formula & space group & functional & G₀W₀ conduction-band complexity factor & G0W0 electron effective mass along the lightest direction [m₀] & assured electron complexity factor (G0W0) & assured electron DOS mass m$_{de}$ from one-shot GW [m₀] \\
\hline
potassium tetratitanate & C2/m & G0W0@r²SCAN & 3 & 1.00 & 2.6 & 4.95 \\